- MnSbO<sub>4</sub> (I4<sub>1</sub>md, No. 109): r2SCAN+U rms electron group velocity at E<sub>F</sub> 1.72 ×10⁵ m/s, max. plasma freq. 0.39 eV